La3RuAl [Fmmm] by r²SCAN => unit cell volume (Z = 8) 1084 Å³, volume per atom 27.09 Å³
Sr2Zn3As2O2 [I4/mmm] by HSE => volume of the conventional unit cell 320.0 Å³, number of formula units Z 2
Sc4Ga3N7 [C2/m] by PET-OMat-S (machine-learned potential) => cell volume V (28 atoms) 304.1 Å³
hafnium oxysulfide (HfOS) [P6_3mc] by r2SCAN+rVV10 => unit cell volume (Z = 2) 102.3 Å³
BaW4O12 [Im-3m] by r²SCAN => conventional cell volume (34 atoms) 460.7 Å³
Ga4AlN2As3 [R3m] by GGA-PBEsol => unit-cell volume (hexagonal axes) 529.4 Å³, number of formula units Z 3
V4GaAlN2 [P-6m2] by r²SCAN => unit cell volume (8 atoms) 93.12 Å³
Pt6NiBi [P4/mmm] by HSE03 (remark: doubtful) => unit cell volume 127.6 Å³, number of formula units Z 1, volume per atom 15.94 Å³
Co5Al [Cmmm] by EAM (force field) => volume of the unit cell 143.5 Å³, number of atoms in the cell 12, volume per atom 11.96 Å³
sulvanite-type copper niobium sulfide [P-43m] by HSE => volume of the conventional unit cell (8 atoms) 172.4 Å³, volume per atom 21.55 Å³
Bi4Sb [I4/mmm] by GGA-PBE => unit cell volume 307.7 Å³, number of formula units Z 2
Hf2RhCu3Al2 [P3m1] by GGA-PBEsol => unit-cell volume (8 atoms) 121.5 Å³, volume per atom 15.18 Å³
Co7GeSi17 [P21/m] by r²SCAN => cell volume V (50 atoms) 679.5 Å³
elemental sodium (Na) [Im-3m] by GGA-PBEsol => unit-cell volume 72.63 Å³, number of atoms in the cell 2
Al3VO4Cl4 [Fmm2] by rVV10 => unit-cell volume (Z = 4) 743.6 Å³, volume per atom 15.49 Å³
TaVC2 [P-6m2] by MACE-MPA-0 (machine-learned potential) => unit cell volume 48.54 Å³, number of atoms in the cell 4
TaPtRhZn [I-4m2] by r²SCAN => cell volume 118.7 Å³, number of formula units Z 2, volume per atom 14.84 Å³
MoPt2Si3 [Pmc21] by GGA-PBEsol => cell volume 174.5 Å³, number of atoms in the cell 12
Mg3HgTi4N8 [P1] by r²SCAN => volume of the conventional unit cell 206.3 Å³, number of formula units Z 1
Ti2Co2Cu [Immm] by HSE => cell volume V 130.2 Å³, number of atoms in the cell 10
B20 manganese silicide [P2_13] by MACE-MPA-0 (machine-learned potential) => conventional cell volume (8 atoms) 94.13 Å³
VBrCl [Cm] by PBE+D3(BJ) => unit cell volume 133.5 Å³, number of atoms in the cell 6
1T-hafnium(IV) selenide by rev-vdW-DF2 => volume of the unit cell (3 atoms) 74.49 Å³
ZB indium monoarsenide by r2SCAN+rVV10 => cell volume 225.2 Å³, number of formula units Z 4, volume per atom 28.15 Å³
MgV2O4 [I4_1/amd] by r²SCAN => unit cell volume (28 atoms) 295.7 Å³
LaAlWO6 [P312] by r²SCAN => unit-cell volume 115.2 Å³, number of atoms in the cell 9
Zr5Al [Cm] by r²SCAN => conventional cell volume 265.7 Å³, number of formula units Z 2
HfMoO5 [Pm] by GGA-PBE => unit cell volume (7 atoms) 97.81 Å³, volume per atom 13.97 Å³
Li5Fe2Cr3O10 [C2/m] by GGA-PBE => cell volume (40 atoms) 352.4 Å³, volume per atom 8.810 Å³
BaLi2GeSSe3 [P1] by r²SCAN => volume of the conventional unit cell (8 atoms) 199.9 Å³
Rb4ZnH6 [Cm] by r²SCAN => unit cell volume (Z = 2) 501.4 Å³
NaLaHf2O6 [I-42m] by SevenNet-l3i5 (machine-learned potential) => unit cell volume 270.0 Å³, number of formula units Z 2, volume per atom 13.50 Å³